{"compound": "NaCl-type CsI", "method": "DFT-LDA", "cell volume V (8 atoms) [Å³]": 413.2}